Computed values

## V₃Fe₃O₁₀ (space group P1̄, No. 2)
r2SCAN+U results
unit cell volume: 165.0 Å³
number of formula units Z: 1

## CO2 (space group C2/c)
CHGNet 0.3.0+D3(BJ) (machine-learned potential) results
unit cell volume (24 atoms): 188.8 Å³
volume per atom: 7.865 Å³

## Sn₂GaMg₄ (space group I4/mmm, No. 139)
r2SCAN results
unit cell volume: 329.0 Å³
number of formula units Z: 2

## Ta₅Lu₁₇Pb₂O₄₂ (space group C2, No. 5)
HSEsol results
conventional cell volume: 1662 Å³
number of atoms in the cell: 132
volume per atom: 12.59 Å³